Calculated properties

With r²SCAN+rVV10, we obtain for La4Sb2O (I4/mmm) a states at Fermi level with spin-orbit coupling of 0.74 per eV per atom.
With DFT (r2SCAN), we obtain for tetragonal Pt<sub>2</sub>LaGeSi (#129) a states at Fermi level with spin-orbit coupling of 0.51 per eV per atom.
With DFT (r2SCAN), we obtain for tetragonal Pt<sub>3</sub>NiY<sub>2</sub>Ge<sub>4</sub> (#115) a states at Fermi level with spin-orbit coupling of 0.58 per eV per atom.
With r²SCAN+rVV10, we obtain for monoclinic Sn<sub>2</sub>Ba<sub>3</sub>N<sub>2</sub> (#11) a states at Fermi level with spin-orbit coupling of 0.18 per eV per atom.
Calculations on monoclinic IrMg<sub>2</sub>Ca<sub>8</sub> (#12) with DFT (r2SCAN) yield a states at Fermi level with spin-orbit coupling of 0.90 per eV per atom and a cohesive energy with spin-orbit coupling of 2.50 eV/atom.
With DFT (r2SCAN), we obtain for orthorhombic ZnPt<sub>2</sub>Ca<sub>2</sub> (#71) a states at Fermi level with spin-orbit coupling of 0.37 per eV per atom and a cohesive energy with spin-orbit coupling of 4.11 eV/atom.
With DFT (r2SCAN), we obtain for triclinic SnGa<sub>2</sub>In<sub>5</sub> (#2) a states at Fermi level with spin-orbit coupling of 0.41 per eV per atom.
With DFT (r2SCAN), we obtain for tetragonal Au<sub>7</sub>AgCa<sub>2</sub> (#115) a states at Fermi level with spin-orbit coupling of 0.42 per eV per atom.
Calculations on orthorhombic Al<sub>9</sub>Ir<sub>3</sub>La<sub>2</sub> (#63) with DFT (r2SCAN) yield a states at Fermi level with spin-orbit coupling of 0.36 per eV per atom and a cohesive energy with spin-orbit coupling of 5.11 eV/atom.
Calculations on Fe4PtAl5 (P4/mmm) with DFT (r2SCAN) yield a states at Fermi level with spin-orbit coupling of 0.46 per eV per atom and a cohesive energy with spin-orbit coupling of 4.51 eV/atom.
With DFT (r2SCAN), we obtain for tetragonal Rh<sub>4</sub>VHf<sub>5</sub> (#123) a states at Fermi level with spin-orbit coupling of 0.72 per eV per atom and a cohesive energy with spin-orbit coupling of 6.32 eV/atom.
With DFT (r2SCAN), we obtain for orthorhombic PdIrLa<sub>2</sub>Ge<sub>4</sub> (#38) a states at Fermi level with spin-orbit coupling of 0.48 per eV per atom.
With r²SCAN+rVV10, we obtain for Ba2PdCuSb2 (P-6m2) a states at Fermi level with spin-orbit coupling of 0.25 per eV per atom.
With DFT (r2SCAN), we obtain for tetragonal PdAgTe (#129) a states at Fermi level with spin-orbit coupling of 0.48 per eV per atom.
Calculations on BaNiSn3 (Pmn21) with DFT (r2SCAN) yield a states at Fermi level with spin-orbit coupling of 0.28 per eV per atom.
Calculations on orthorhombic Pt<sub>4</sub>IrFe<sub>3</sub> (#51) with DFT (r2SCAN) yield a states at Fermi level with spin-orbit coupling of 0.54 per eV per atom and a cohesive energy with spin-orbit coupling of 5.33 eV/atom.